When In3BN3P (P3m1) is calculated with r²SCAN, the cell volume V is 118.6 Å³, the number of formula units Z is 1 and the volume per atom is 14.82 Å³.
We ran r²SCAN on Pd3PtPb2Bi2 (Cm) and found that its unit cell volume is 339.5 Å³ and its number of formula units Z is 2.
When Ag2OsBr6 (R-3) is calculated with r2SCAN+rVV10, the unit-cell volume (hexagonal axes) is 708.2 Å³ and the number of formula units Z is 3.
When BaSrCaWO6 (Cm) is calculated with HSE06, the unit cell volume (Z = 2) is 286.8 Å³.